Computed values

tetragonal Ca₂PtH₄ (I4/mmm) / DFT (LDA) / unit cell volume (14 atoms) 157.9 Å³ / volume per atom 11.28 Å³
1T-PdSe₂ / optB86b-vdW / unit-cell volume (3 atoms) 59.61 Å³
orthorhombic CsTlSnSe₃ (Cmc2₁) / r2SCAN+rVV10 / unit-cell volume (24 atoms) 811.9 Å³
BaSr3Au4Sb4 (C2/m) / BLYP / conventional cell volume 766.2 Å³ / number of formula units Z 2
Ta5Mo (Cmmm) / PET-OMAD-S (machine-learned potential) / unit cell volume 206.6 Å³ / number of atoms in the cell 12
trigonal CuSbTeSe (P3m1) / r2SCAN+rVV10 / unit cell volume (4 atoms) 102.8 Å³
Y3LuO (Pm-3m) / DFT-HSE06 / volume of the conventional unit cell 120.5 Å³ / number of formula units Z 1
trigonal Pt₂CdSe₃ (P-3m1) / DFT-PBEsol / cell volume V (12 atoms) 245.6 Å³